[r²SCAN+U] FeCr(PO4)2 (No. 146): in-plane (ab) hole effective mass = 38 m₀
[r²SCAN] PbTiWO6 (No. 163): in-plane (ab) hole effective mass = 0.71 m₀, hole effective mass along the c axis = 0.57 m₀
[r²SCAN+rVV10] CsPbAs (No. 160): in-plane (ab) hole effective mass = 0.51 m₀, hole effective mass along the c axis = 0.33 m₀
[r²SCAN+U] CrO (No. 66): hole effective mass along the c axis = 1.7 m₀, b-axis hole mass mh,b = 2.0 m₀, a-axis hole mass mh,a = 2.7 m₀